| Crystal | Theory | Result |
|---|---|---|
| cubic C(111)/BaSnF₆(112̄0) | r2SCAN+rVV10 with HSE06 band edges | E_v(C) - E_v(BaSnF₆) 4.31 eV; E_c(C) - E_c(BaSnF₆) 1.86 eV |
| Na₂S₅(110)/rhombohedral MoS₂(0001) | r2SCAN+rVV10 with HSE06 band edges | E_v(Na₂S₅) - E_v(MoS₂) 0.26 eV; E_c(Na₂S₅) - E_c(MoS₂) 1.63 eV |